fcc palladium (111)/tetragonal cadmium diarsenide (100) junction, fit 2 | r2SCAN+rVV10 (remark: this method failed a lab check: work of separation) | work of separation: 2.04 J/m²
Tl3TmSb2Se6 (space group C2/m) | r2SCAN+rVV10 shifted to the HSE06 gap | refractive index at 589 nm (at 9° from c): 4.96 | refractive index at 589 nm (nearly perpendicular to the bc plane): 4.96 | refractive index at 589 nm (along b): 5.07
Cu2CdSiSe2S2 (space group C2), Se 3d core level, reference: 2H-NbSe2, in space group 194 | DFT (r2SCAN) | binding energy from the valence band top: 54.35 eV | binding energy shift: 1.25 eV | initial state part of the shift: 0.56 eV | screening part of the shift: 0.69 eV
BaZn₂ (space group C2/c) | DFT (r2SCAN) | mean phonon frequency (Ba): 74 cm-1 | mean phonon frequency (Zn): 97 cm-1
zincblende magnesium telluride | r2SCAN and r2SCAN+rVV10 (remark: signs depend on the cell's orientation) | Pockels coefficient (r41): -1.30 pm/V
TlCuZn₂Br₆ (space group C2/c) | r2SCAN+rVV10 | nearest neighbours (Cu–Br): 2.34 Å | nearest neighbours (Zn–Br): 2.35 Å | nearest neighbours (Tl–Br): 3.30 Å
Mg₃In₂Cl₈ (space group C2/m) | r2SCAN+rVV10 | hole mass (at 4° from the normal to the bc plane): 0.54 m_e | hole mass (at 4° from c): 1.9 m_e | hole mass (along b): 6.6 m_e
Cu₅Au₄Al (space group P1̄), (2 0 1) face | DFT (r2SCAN) | surface energy: 1.14 J/m²
Mg₂₃Zn₈SnS₃₂ (space group P4̄2m) | DFT (r2SCAN) | electronic permittivity by r2SCAN: 4.30
Rh2Cu3 (space group R-3m) | DFT (r2SCAN) | density: 9.823 g/cm³ | mean distance to the nearest neighbour: 2.444 Å | lattice constant a: 4.720 Å | lattice constant c: 10.42 Å | mean distance from the Rh site to its 13 nearest neighbours: 2.696 Å
zinc-blende indium(III) phosphide (space group F4̄3m), Si substituting for In neighboring Zn substituting for In | hybrid DFT (HSE06) | binding energy (positive if they attract) (Fermi level at the valence band's top): 0.28 eV | binding energy (positive if they attract) (Fermi level at mid-gap): 0.28 eV | binding energy (positive if they attract) (Fermi level at the conduction band's bottom): 0.28 eV | binding energy (positive if they attract) (between neutral defects): 1.63 eV
KAg2AlF6 (space group R-3) | DFT (r2SCAN) | formation energy: -2.64 eV per atom
CrNi₇ (space group P4/mmm) | DFT (r2SCAN) | field gradient Vzz (Cr): -0.54 ×10²¹ V/m² | field gradient's asymmetry (Cr): 0.00 | quadrupole coupling size (Cr): 1.96 MHz | highest NQR line (Cr): 0.982 MHz
orthorhombic scandium(III) molybdate, O vacancy defect, Wyckoff 8d, x = 0.24, y = 0.32, z = 0.49 | r2SCAN with HSE06 band edges (remark: further charges may be stable) | unpaired electrons (charge +2): 0.00 | unpaired electrons (charge +1): 1 | unpaired electrons (charge 0): 0.00
Co₃AgCu₄ (space group Cm) | SOGGA | density of states within about 0.2 eV of the Fermi level: 0.884 states/eV per atom | spin polarisation near the Fermi level: -59.66 % | largest spin moment on one atom: 1.674 μB
hexagonal lanthanum(III) oxide (space group P3̄m1), N substituting for O neighboring a La vacancy defect | DFT (r2SCAN) (remark: N_O–v_La(+4) may not be converged; N_O(+4) may not be converged; the host may rearrange around v_La(0)) | binding energy (positive if they attract) (N_O(+4) + v_La(0) → N_O–v_La(+4)): 5.05 eV
LiCrAsO (space group Pmma) | DFT (r2SCAN) | field gradient Vzz (O): -6.20 ×10²¹ V/m² | field gradient's asymmetry (O): 0.57 | quadrupole coupling size (O): 3.84 MHz | highest NQR line (O): 1.09 MHz
wurtzite gallium(III) nitride (space group P6₃mc), C substituting for Ga neighboring In substituting for Ga | hybrid DFT (HSE06) | binding energy (positive if they attract) (C_Ga(+2) + In_Ga(0) → C_Ga–In_Ga(+2)): 0.47 eV | binding energy (positive if they attract) (C_Ga(+1) + In_Ga(0) → C_Ga–In_Ga(+1)): 0.20 eV | binding energy (positive if they attract) (C_Ga(+1) + In_Ga(0) + e⁻ → C_Ga–In_Ga(0)): 0.40 eV
AgNiSO₄F (space group P1̄) | MS-PBEl | largest spin moment on one atom: 1.730 μB
Ho₂NiSi (space group P2₁/m) | DFT (r2SCAN) | formation energy: -0.69 eV per atom
Y₃IrPtIn₃ (space group P6̄) | DFT (r2SCAN) | elastic constant (C11): 137 GPa | elastic constant (C12): 68.8 GPa | elastic constant (C13): 69.4 GPa | elastic constant (C33): 115 GPa | elastic constant (C44): 52.2 GPa
amorphous Ti50Zr50 | DFT (r2SCAN) (remark: a learned potential made the glass; this method failed its lab check) | total thermal conductivity at 300 K: 5.20 W/(m K) | electronic thermal conductivity at 300 K: 4.54 W/(m K) | vibrational thermal conductivity at 300 K: 0.66 W/(m K)
monolayer HfS2 on Au(111) | r2SCAN+rVV10 | unrelaxed work of separation: 0.538 J/m² | spacing: 2.81 Å | work function of the contact: 5.30 eV | change of vacuum level on adding the sheet: -0.174 eV
1T-silicon ditelluride, neutral Si vacancy defect, at the Si-rich extreme | r2SCAN+rVV10 (remark: ends as Te on Si's site beside a vacancy of Te) | formation energy: 0.87 eV
Nb₆Cu₇ (space group R3̄m), (101̄1) face, 12.6-Å-thick slab | PET-MAD-S 1.6 (machine-learned potential) | surface energy: 2.37 J/m²
VAs₃O₉ (space group Cc) | r2SCAN+U | theoretical non-polar reference's band gap: 1.86 eV
a-In₀.₃₅Al₀.₂₇Zn₀.₂Sn₀.₁₈O₁.₄₉ | r2SCAN with HSE06's shift (remark: a learned potential made the glass) | refractive index at 633 nm: 1.962
La₂BiH₃ (space group C2/m) | DFT (r2SCAN) | mean Bader charge (La): 1.69 e | mean Bader charge (Bi): -1.43 e | mean Bader charge (H): -0.65 e
LuAg₃Cl₆ (space group R3̄) | r2SCAN+rVV10 | quadrupole coupling size (Cl): 8.82 MHz | highest NQR line (Cl): 5.04 MHz
eta-phase (Nb₃Ni₂Si) | DFT (r2SCAN) | reflectance (450 nm): 54 % | reflectance (550 nm): 54 % | reflectance (633 nm): 56 % | reflectance (650 nm): 57 %
Ta₂WNi (space group P4/mmm) | r2SCAN+rVV10 | density of states within about 0.2 eV of the Fermi level: 0.890 states/eV per atom | mean Fermi velocity: 3.312 10⁵ m/s
K2Tl2PbCl6 (space group C2/m) | r2SCAN shifted to the HSE06 gap + spin-orbit coupling | refractive index at 589 nm (at 29° from a): 1.91 | refractive index at 589 nm (along b): 1.96 | refractive index at 589 nm (at 48° from c): 1.98